PBEsol predicts that CsKTl2Se4 (I422) (I422 order with 33% unlike pairs) has an energy relative to the I422 ordering with 100% unlike pairs of -4.960 meV/atom.